First-principles data

| Compound | Symmetry | Method | Result |
|---|---|---|---|
| Lu₂Ni₂Te | #187 | PET-OMat-S (machine-learned potential) | unit cell volume 106.1 Å³; number of formula units Z 1 |
| Ta5WC6 | Cmmm | MACE-MPA-0 (machine-learned potential) | cell volume 265.4 Å³; number of formula units Z 2 |
| Cs₄NaNi₃O₈ | #38 | r2SCAN | cell volume (32 atoms) 729.9 Å³ |
| Nb₃W₃C₅ | #8 | r2SCAN | cell volume V (22 atoms) 256.8 Å³ |
| Cu₂InAlO₄ | #12 | PBEsol | unit cell volume 187.6 Å³; number of formula units Z 2; volume per atom 11.73 Å³ |
| AcInF₆ | #225 | r2SCAN | unit cell volume 726.1 Å³; number of formula units Z 4 |
| SrMgBiH | P4/nmm | LDA | unit-cell volume 181.4 Å³; number of atoms in the cell 8 |
| Ac₄Se₃STe₂ | #8 | PET-MAD-S 1.6 (machine-learned potential) | volume of the conventional unit cell 711.2 Å³; number of formula units Z 2 |